Calculated properties

MnSn (P6/mmm) by r2SCAN -> interband ε2 (3 eV) 12, interband ε2 (5 eV) 9.3
ErFe₄Al₈ (I4/mmm) by r2SCAN -> interband ε2 (0.5 eV) 56, interband ε2 (0.75 eV) 37, interband ε2 (1 eV) 31, interband ε2 (1.25 eV) 29, interband ε2 (1.5 eV) 22, interband ε2 (2 eV) 17